## HfTeH2 in R-3m, No. 166
r2SCAN+rVV10 results
formation energy from the elements: -0.62 eV atom⁻¹

## MgGaF5 in C2221, Ga on Mg's site
r2SCAN with HSE06 band edges results
(+1/−1) transition level above the valence band: 6.94 eV
(+1/−1) transition level below the conduction band: 1.39 eV